Computed values

We ran r2SCAN0+SOC on BaPBiO6 [P312, trigonal] and found that its cell volume V (Z = 1) is 128.3 Å³ and its volume per atom is 14.25 Å³.
We ran GGA-PBEsol on titanium aluminum carbide (Ti3Al3C5) [P6_3/mmc, hexagonal] and found that its cell volume V is 232.1 Å³ and its number of formula units Z is 2.
We ran r²SCAN on yttrium platinum bromide (YPtBr) [P-3m1, trigonal] and found that its cell volume V (Z = 2) is 164.1 Å³ and its volume per atom is 27.35 Å³.
We ran PET-OMat-S (machine-learned potential) on HfTiCu [I4mm] and found that its cell volume V (6 atoms) is 102.4 Å³.
When CaSi2B2O8 [P-1] is calculated with r2SCAN+rVV10, the cell volume V (Z = 2) is 214.8 Å³ and the volume per atom is 8.260 Å³.
We ran TM on yttrium hafnium indium nitride (Y2HfInN) [P4/mmm, tetragonal] and found that its cell volume V is 101.9 Å³ and its number of formula units Z is 1.
We ran r²SCAN on Au2Zn5 [C2/c] and found that its cell volume V (Z = 4) is 453.9 Å³.
We ran optB88-vdW on the Ti-Cu compound TiCu2 [P6/mmm, hexagonal] and found that its cell volume V (Z = 1) is 39.54 Å³ and its volume per atom is 13.18 Å³.
When RhIr3 [Fmmm] is calculated with GGA-PBEsol, the cell volume V is 222.3 Å³ and the number of atoms in the cell is 16.
When PdCu2 [I4/mmm] is calculated with PET-OMAD-S (machine-learned potential), the cell volume V (6 atoms) is 74.45 Å³ and the volume per atom is 12.41 Å³.
When B33 NiTi [Cmcm] is calculated with r²SCAN, the cell volume V is 108.1 Å³ and the number of atoms in the cell is 8.
We ran r²SCAN on BaLaN4 [C2] and found that its cell volume V is 195.7 Å³, its number of atoms in the cell is 12 and its volume per atom is 16.31 Å³.
We ran MACE-MPA-0 (machine-learned potential) on the Sc-Ru-Sn compound Sc2RuSn [P4/mmm, tetragonal] and found that its cell volume V is 78.98 Å³ and its number of formula units Z is 1.
When potassium hafnium selenide (KHf2Se4) [P2_1/m, monoclinic] is calculated with r2SCAN+rVV10, the cell volume V (Z = 2) is 390.9 Å³ and the volume per atom is 27.92 Å³.
When rubidium silver hydride (RbAgH3) [I4/mmm, tetragonal] is calculated with GGA-PBEsol, the cell volume V is 291.6 Å³ and the number of atoms in the cell is 20.
When Sr2AlGeAs [P21/m] is calculated with GGA-PBEsol, the cell volume V is 286.8 Å³, the number of atoms in the cell is 10 and the volume per atom is 28.68 Å³.